First-principles data

Crystal & Space group & Method & Wavelength (dip in reflectance) [nm] & Reflectance (dip in reflectance) [%] \\
\hline
Y3Zn4Ga4 & Immm & DFT (r2SCAN) & 720 & 53 \\
MgRh2Al & Fm-3m & DFT (r2SCAN) & 430 & 40 \\
tetragonal PdIrSrSi$_{2}$ & #119 & DFT (r2SCAN) & 450 & 35 \\
cubic Ir$_{4}$Ca$_{3}$Ge$_{4}$ & #217 & DFT (r2SCAN) & 430 & 31 \\
hexagonal NbTiCP & #187 & DFT (r2SCAN) & 410 & 46 \\
HfRu6Ga5 & Cmmm & DFT (r2SCAN) & 670 & 33 \\
cubic TlPr & #221 & DFT (r2SCAN) & 390 & 47 \\
tetragonal TlPt$_{5}$Si & #123 & DFT (r2SCAN) & 720 & 57 \\
tetragonal Rh$_{4}$ScSr$_{2}$Sb$_{3}$ & #115 & DFT (r2SCAN) & 570 & 42 \\
hexagonal Sn$_{2}$Sr$_{6}$Ge & #189 & DFT (r2SCAN) & 410 & 37 \\
hexagonal Al$_{5}$Sr$_{3}$Ba$_{2}$Ge & #187 & DFT (r2SCAN) & 440 & 45 \\
tetragonal Bi$_{2}$CdU & #123 & r2SCAN+rVV10 & 440 & 49 \\